Compound & Symmetry & Functional & max. EO coefficient r$_{ij}$ [pm/V] & Maximum electro-optic figure of merit n³r [pm/V] & Highest n³r normalized by the relative permittivity in the field direction [pm/V] \\
\hline
orthorhombic BaAg$_2$SnS$_4$ & I222, No. 23 & r2SCAN meta-GGA & 5.21 & 71.3 & 6.23 \\
orthorhombic Zn$_2$PN$_3$ & Cmc2$_1$, No. 36 & r2SCAN meta-GGA & 0.87 & 9.79 & 0.97 \\
tetragonal Sr$_2$Ag$_2$SeSF$_2$ & P4mm, No. 99 & r2SCAN meta-GGA & 0.35 & 2.95 & 0.25 \\
monoclinic AgP$_3$Se$_6$ & C2, No. 5 & r2SCAN and r2SCAN+rVV10 & 25.2 & 865 & 31.9 \\
triclinic Ba(PF$_6$)$_2$ & P1, No. 1 & r2SCAN and r2SCAN+rVV10 & 2.21 & 6.01 & 1.25 \\
BaCaMgSbP & Cmc21 & r2SCAN and r2SCAN+rVV10 & 4.57 & 110 & 6.65 \\
tetragonal Ag$_5$BiF$_8$ & I-4m2, No. 119 & r2SCAN meta-GGA & 0.56 & 4.14 & 0.35 \\
orthorhombic Ga$_2$SnO$_4$ & Ama2, No. 40 & r2SCAN meta-GGA & 7.95 & 63.9 & 3.52 \\